## Ca3Al2Si3O12 (Ia-3d, #230), point defect Pr_Ca
r2SCAN with HSE06 band edges results
number of unpaired spins in the +1 charge state (4f electrons not counted): 0.00
number of unpaired spins in the 0 charge state (4f electrons not counted): 1
number of unpaired spins in the -1 charge state (4f electrons not counted): 0.00